Calculated properties

* Mg3BN3 (space group No. 194): derived from the RPA on the volume (on r2SCAN's orbitals) density by the RPA 2.41 g/cm³; vs experimental value: density 2.39 g/cm³ (hexagonal, Mg3BN3(I), low-pressure phase)